Hf₄NiP (space group P4/mcc, No. 124) by r²SCAN → shear modulus 68.8 GPa, Young's modulus of elasticity 179 GPa, Poisson's ratio (μ) 0.30, mass density 12.5 g/cm³, incompressibility K 147 GPa, universal anisotropy 0.33
Ca2Pt3Cu (space group R-3m) by r²SCAN → shear modulus 56.1 GPa, Young's modulus of elasticity 147 GPa, Poisson's ratio (μ) 0.31, mass density 11.2 g/cm³, incompressibility K 129 GPa, universal anisotropy 0.41